Simulation summary

Calculations on PtCa₂O₄ (No. 65) with r2SCAN meta-GGA yield a conventional cell volume of 203.5 Å³, a number of formula units Z of 2 and a volume per atom of 14.54 Å³.
Calculations on B4AlP3As2 (Imm2) with GFN1-xTB (tight binding) yield a conventional cell volume (Z = 2) of 280.2 Å³.